Simulation summary

Nb3WV2C6 (space group Pm, No. 6), neutral C vacancy (site 5 of 6), 24-atom cell by HSE06 => electronic density of states near the Fermi level (within about 0.4 eV) 0.300 states/eV per atom